r²SCAN run on tetragonal BiGa2Ca5 (I4/mcm, no. 140) finished: plasma frequency ω_p = 1.67 eV, rms band velocity at the Fermi level = 2.82 ×10⁵ m/s, ρ·λ = 54.1 ×10⁻¹⁶ Ω m², lowest Drude plasma frequency = 1.50 eV, highest plasma frequency ω_p in any direction = 1.75 eV, ρλ product along the best axis = 50.3 ×10⁻¹⁶ Ω m²
r²SCAN run on orthorhombic AgCu5 (Pmmm, no. 47) finished: plasma frequency ω_p = 8.44 eV, rms band velocity at the Fermi level = 11.1 ×10⁵ m/s, ρ·λ = 7.83 ×10⁻¹⁶ Ω m², lowest Drude plasma frequency = 8.17 eV, highest plasma frequency ω_p in any direction = 8.72 eV, ρλ product along the best axis = 7.46 ×10⁻¹⁶ Ω m²
r²SCAN run on cubic Sc2LaO4 (Fd-3m, no. 227) finished: plasma frequency ω_p = 3.01 eV, rms band velocity at the Fermi level = 3.42 ×10⁵ m/s, ρ·λ = 18.8 ×10⁻¹⁶ Ω m²
r²SCAN run on tetragonal AuZr2Mg (P4mm, no. 99) finished: plasma frequency ω_p = 3.94 eV, rms band velocity at the Fermi level = 5.68 ×10⁵ m/s, ρ·λ = 19.2 ×10⁻¹⁶ Ω m², lowest Drude plasma frequency = 3.88 eV, highest plasma frequency ω_p in any direction = 3.98 eV, ρλ product along the best axis = 18.6 ×10⁻¹⁶ Ω m²
r²SCAN run on tetragonal Rh4MgLa2Si3 (P-4m2, no. 115) finished: plasma frequency ω_p = 3.58 eV, rms band velocity at the Fermi level = 3.40 ×10⁵ m/s, ρ·λ = 15.0 ×10⁻¹⁶ Ω m², lowest Drude plasma frequency = 2.76 eV, highest plasma frequency ω_p in any direction = 3.92 eV, ρλ product along the best axis = 12.6 ×10⁻¹⁶ Ω m²
r²SCAN run on rhombohedral AuPt2Mg4 (R-3m, no. 166) finished: plasma frequency ω_p = 5.59 eV, rms band velocity at the Fermi level = 7.79 ×10⁵ m/s, ρ·λ = 13.0 ×10⁻¹⁶ Ω m², lowest Drude plasma frequency = 4.71 eV, highest plasma frequency ω_p in any direction = 5.98 eV, ρλ product along the best axis = 11.8 ×10⁻¹⁶ Ω m²
r²SCAN run on trigonal AlMoSi (P3_212, no. 153) finished: plasma frequency ω_p = 2.98 eV, rms band velocity at the Fermi level = 2.92 ×10⁵ m/s, ρ·λ = 18.0 ×10⁻¹⁶ Ω m², lowest Drude plasma frequency = 2.43 eV, highest plasma frequency ω_p in any direction = 3.84 eV, ρλ product along the best axis = 11.9 ×10⁻¹⁶ Ω m²
r²SCAN run on Fe2MnSb (Fm-3m) finished: plasma frequency ω_p = 3.56 eV, rms band velocity at the Fermi level = 3.18 ×10⁵ m/s, ρ·λ = 13.4 ×10⁻¹⁶ Ω m²
r²SCAN run on rhombohedral CuIr2Sc4 (R-3m, no. 166) finished: plasma frequency ω_p = 4.11 eV, rms band velocity at the Fermi level = 4.44 ×10⁵ m/s, ρ·λ = 13.4 ×10⁻¹⁶ Ω m², lowest Drude plasma frequency = 3.92 eV, highest plasma frequency ω_p in any direction = 4.20 eV, ρλ product along the best axis = 12.8 ×10⁻¹⁶ Ω m²
r²SCAN run on cubic GaCuIrTi (F-43m, no. 216) finished: plasma frequency ω_p = 4.07 eV, rms band velocity at the Fermi level = 3.33 ×10⁵ m/s, ρ·λ = 10.5 ×10⁻¹⁶ Ω m²
r²SCAN run on monoclinic Cr3Na2Te2Se4 (C2/m, no. 12) finished: plasma frequency ω_p = 1.84 eV, rms band velocity at the Fermi level = 3.49 ×10⁵ m/s, ρ·λ = 52.9 ×10⁻¹⁶ Ω m², lowest Drude plasma frequency = 0.53 eV, highest plasma frequency ω_p in any direction = 2.32 eV, ρλ product along the best axis = 34.0 ×10⁻¹⁶ Ω m²
r²SCAN run on monoclinic CuMgCa3 (P2_1/m, no. 11) finished: plasma frequency ω_p = 3.62 eV, rms band velocity at the Fermi level = 4.43 ×10⁵ m/s, ρ·λ = 17.9 ×10⁻¹⁶ Ω m², lowest Drude plasma frequency = 3.00 eV, highest plasma frequency ω_p in any direction = 4.15 eV, ρλ product along the best axis = 14.6 ×10⁻¹⁶ Ω m²
r²SCAN run on tetragonal Sn2PdRhBa (I-4m2, no. 119) finished: plasma frequency ω_p = 4.49 eV, rms band velocity at the Fermi level = 5.56 ×10⁵ m/s, ρ·λ = 14.3 ×10⁻¹⁶ Ω m², lowest Drude plasma frequency = 3.84 eV, highest plasma frequency ω_p in any direction = 4.78 eV, ρλ product along the best axis = 11.7 ×10⁻¹⁶ Ω m²
r²SCAN run on monoclinic Cu5PdNi2 (C2/m, no. 12) finished: plasma frequency ω_p = 5.15 eV, rms band velocity at the Fermi level = 4.57 ×10⁵ m/s, ρ·λ = 9.37 ×10⁻¹⁶ Ω m², lowest Drude plasma frequency = 5.05 eV, highest plasma frequency ω_p in any direction = 5.26 eV, ρλ product along the best axis = 9.11 ×10⁻¹⁶ Ω m²
r²SCAN run on tetragonal Pd9V2Nb (P4/mmm, no. 123) finished: plasma frequency ω_p = 2.69 eV, rms band velocity at the Fermi level = 2.92 ×10⁵ m/s, ρ·λ = 26.1 ×10⁻¹⁶ Ω m², lowest Drude plasma frequency = 2.52 eV, highest plasma frequency ω_p in any direction = 2.77 eV, ρλ product along the best axis = 25.0 ×10⁻¹⁶ Ω m²
r²SCAN run on rhombohedral Sn4Ir2Ni (R-3m, no. 166) finished: plasma frequency ω_p = 5.11 eV, rms band velocity at the Fermi level = 6.93 ×10⁵ m/s, ρ·λ = 14.1 ×10⁻¹⁶ Ω m², lowest Drude plasma frequency = 2.67 eV, highest plasma frequency ω_p in any direction = 5.96 eV, ρλ product along the best axis = 10.3 ×10⁻¹⁶ Ω m²
r²SCAN run on orthorhombic Ga2InMg6 (Immm, no. 71) finished: plasma frequency ω_p = 4.88 eV, rms band velocity at the Fermi level = 7.36 ×10⁵ m/s, ρ·λ = 16.2 ×10⁻¹⁶ Ω m², lowest Drude plasma frequency = 4.64 eV, highest plasma frequency ω_p in any direction = 5.26 eV, ρλ product along the best axis = 13.9 ×10⁻¹⁶ Ω m²
r²SCAN run on orthorhombic Al6Ni5Co (Cmmm, no. 65) finished: plasma frequency ω_p = 5.04 eV, rms band velocity at the Fermi level = 5.73 ×10⁵ m/s, ρ·λ = 12.0 ×10⁻¹⁶ Ω m², lowest Drude plasma frequency = 4.45 eV, highest plasma frequency ω_p in any direction = 5.39 eV, ρλ product along the best axis = 10.4 ×10⁻¹⁶ Ω m²
r²SCAN run on TaAl12 (Im-3) finished: plasma frequency ω_p = 3.57 eV, rms band velocity at the Fermi level = 3.82 ×10⁵ m/s, ρ·λ = 16.8 ×10⁻¹⁶ Ω m²
r²SCAN run on orthorhombic ordered SrSn0.5Ge0.5 (Amm2, no. 38) finished: plasma frequency ω_p = 2.48 eV, rms band velocity at the Fermi level = 5.01 ×10⁵ m/s, ρ·λ = 42.4 ×10⁻¹⁶ Ω m², lowest Drude plasma frequency = 1.63 eV, highest plasma frequency ω_p in any direction = 3.05 eV, ρλ product along the best axis = 29.4 ×10⁻¹⁶ Ω m²
r²SCAN run on Ti2NbPd8 (C2/m) finished: plasma frequency ω_p = 2.93 eV, rms band velocity at the Fermi level = 3.28 ×10⁵ m/s, ρ·λ = 20.7 ×10⁻¹⁶ Ω m², lowest Drude plasma frequency = 2.33 eV, highest plasma frequency ω_p in any direction = 3.32 eV, ρλ product along the best axis = 14.8 ×10⁻¹⁶ Ω m²
r2SCAN+rVV10 run on La3InSb (Fmmm) finished: plasma frequency ω_p = 1.71 eV, rms band velocity at the Fermi level = 2.70 ×10⁵ m/s, ρ·λ = 49.3 ×10⁻¹⁶ Ω m², lowest Drude plasma frequency = 1.39 eV, highest plasma frequency ω_p in any direction = 1.92 eV, ρλ product along the best axis = 41.9 ×10⁻¹⁶ Ω m²
r²SCAN run on trigonal AlIn2La3 (P-3m1, no. 164) finished: plasma frequency ω_p = 2.95 eV, rms band velocity at the Fermi level = 5.41 ×10⁵ m/s, ρ·λ = 36.4 ×10⁻¹⁶ Ω m², lowest Drude plasma frequency = 2.60 eV, highest plasma frequency ω_p in any direction = 3.11 eV, ρλ product along the best axis = 31.6 ×10⁻¹⁶ Ω m²
r²SCAN run on tetragonal Al4Au2LaGe (P4/nmm, no. 129) finished: plasma frequency ω_p = 4.10 eV, rms band velocity at the Fermi level = 7.94 ×10⁵ m/s, ρ·λ = 25.3 ×10⁻¹⁶ Ω m², lowest Drude plasma frequency = 3.01 eV, highest plasma frequency ω_p in any direction = 4.54 eV, ρλ product along the best axis = 21.4 ×10⁻¹⁶ Ω m²